Computed values

Crystal & Symmetry & Method & VB1–VB2 splitting [eV] \\
\hline
Ba$_4$AgAuO$_6$ & Cmcm, No. 63 & r²SCAN & 0.20 \\
BaCdCl$_4$ & P4/nbm, No. 125 & r²SCAN+rVV10 & 0.00 \\
CeNF & P4/nmm, No. 129 & r²SCAN & 0.81 \\
C$_6$H$_4$Cl$_2$O$_2$ & P2$_1$/c, No. 14 & r²SCAN+rVV10 & 0.00 \\
Cs$_6$SrCl$_8$ & R$\bar{3}$, No. 148 & r²SCAN+rVV10 & 0.00 \\
Ba$_9$Ta$_2$(N$_3$)N$_9$ & P$\bar{1}$, No. 2 & r²SCAN & 0.00 \\
RbNaTeO$_4$ & P6$_3$, No. 173 & r²SCAN & 0.00 \\
C$_{12}$H$_{10}$N$_2$PtS$_2$ & C2/c, No. 15 & r²SCAN+rVV10 & 0.13 \\
C$_4$H$_3$Br$_3$N$_2$ & P$\bar{1}$, No. 2 & r²SCAN+rVV10 & 0.20 \\
NaInSi$_2$O$_6$ & C2/c, No. 15 & r²SCAN & 0.08 \\
NdCuOSe & P4/nmm, No. 129 & r²SCAN & 0.00 \\
C5H5BClNO2 & P21/c & r²SCAN+rVV10 & 0.00 \\
LiCl$_2$ & P$\bar{1}$, No. 2 & r²SCAN+rVV10 & 0.04 \\
K$_3$Na$_2$NpO$_6$ & C2/m, No. 12 & r²SCAN & 0.00 \\
FrBi(CO$_3$)$_2$ & C2/c, No. 15 & r²SCAN & 0.00 \\
LiErSe$_2$ & R$\bar{3}$m, No. 166 & r²SCAN & 0.00 \\
C$_{11}$H$_{11}$Br$_2$NO$_5$ & P$\bar{1}$, No. 2 & r²SCAN+rVV10 & 0.06 \\
C24H28B2CaN16O2 & P-1 & r²SCAN+rVV10 & 0.04 \\
calcium aluminum pentahydride & P2$_1$/c, No. 14 & r²SCAN & 0.12 \\
BaLa$_7$Mg$_5$Nb$_3$O$_{24}$ & Cm, No. 8 & r²SCAN & 0.10 \\
BaSrMgAs$_2$ & Cmc2$_1$, No. 36 & r²SCAN+rVV10 & 0.05 \\
CsH$_2$Br$_3$ & C2/c, No. 15 & r²SCAN+rVV10 & 0.08 \\
SrCuTaS$_4$ & P2$_1$/m, No. 11 & r²SCAN+rVV10 & 0.05 \\
Rb2KAg3P2 & R-3m & r²SCAN+rVV10 & 0.00 \\
Rb$_2$SnP$_2$ & Ibam, No. 72 & r²SCAN+rVV10 & 0.29 \\
HfZrCo2Sb2 & Pm & r²SCAN & 0.00 \\
Rb$_2$AuBr & Cmcm, No. 63 & r²SCAN+rVV10 & 2.01 \\
cesium trifluoromethoxide & P2$_1$/c, No. 14 & r²SCAN & 0.00 \\
C$_2$H$_8$FN$_4$O$_4$P & Cc, No. 9 & r²SCAN+rVV10 & 0.00 \\
2-manganese tetraphosphide & - & r²SCAN & 0.04 \\
Ba2CuScO4 & P4/mmm & r²SCAN & 0.00 \\
Rb2CdSnTe4 & I-42m & r²SCAN+rVV10 & 0.00 \\